Within BEEF-vdW, a neutral V-on-W antisite in V3W (Fm-3m) (32-atom cell, W-rich) (remark: doubtful: it includes the strain energy of another functional's geometry) is found to have a ΔEf of 0.14 eV.
C18H8N4Se2Te2 (P-1) was studied in r2SCAN+rVV10, where its avg. Bader vol. (C) equals 10.3 Å3, its avg. Bader vol. (H) equals 5.9 Å3, its avg. Bader vol. (N) equals 21.5 Å3, its avg. Bader vol. (Te) equals 32.8 Å3 and its avg. Bader vol. (Se) equals 28.8 Å3.
Within r2SCAN+rVV10, C12H19NO6 (P2_1) is found to have a ΔE_hull of 230 meV/atom, an E_coh per atom of 4.53 eV per atom and a crystal density of 1.46 g/cm^3.
Within HSE06, Mg2HfZrN4 (P2/m) is found to have a computed bandgap energy of 2.12 eV.
Within DSH, Pb2Cd3STe4 (R3m) is found to have a computed minimum vertical band gap of 2.258 eV.
orthorhombic perovskite barium hafnium sulfide was studied in r2SCAN+rVV10, where its crystal density equals 5.62 g/cm^3, its energy relative to the most stable decomposition products equals -28 meV/atom and its E_coh per atom equals 5.79 eV per atom.
Within r2SCAN+rVV10, a CaB2O4(101)/CdZnTe2(100) [zincblende (110)] junction is found to have a W_sep of 0.567 J m-2, a closest atomic contact across the interface of 2.28 Å and an interface dipole of -0.797 eV.
Within r2SCAN shifted to the HSE06 gap, Na5LiCl6 (C2/m) is found to have a direct absorption edge (α = 1 μm⁻¹) of 6.68 eV, a computed absorption onset relative to the band gap of 0.01 eV, a direct absorption edge (α = 10 μm⁻¹) of 7.29 eV, a direct contribution to the absorption coefficient at 589 nm of 0.00 per μm and an ideal PCE at 0.5 μm absorber thickness (direct transitions only) of 0.0 %.
KCu3Se2 (C2/m) was studied in r²SCAN, where its dE_g/dP equals 25.0 meV/GPa, its computed derivative of the band gap with respect to ln V equals -1.07 eV, its computed volume deformation potential of the minimum direct band gap equals -1.37 eV and its bulk modulus −V(∂P/∂V) equals 42.8 GPa.
The (10-1) surface of Na3YBr6 (P21/c) (ending in Br over Br, Br and Na, from the bulk band edges) was studied in HSE06, where its surface electron affinity χ equals 2.50 eV.
K3MnZr2Te6 (C2/m) was studied in r2SCAN+rVV10, where its splitting between the top valence band and the next same-spin band equals 0.54 eV.
NiPdPt2 (P4/mmm) was studied in r²SCAN, where its σ_abs/V for a small spherical nanoparticle in water at λ = 400–700 nm equals 14 μm²/μm³ and its σ_abs/V for a small spherical nanoparticle in water at λ = 700–1350 nm equals 2.5 μm²/μm³.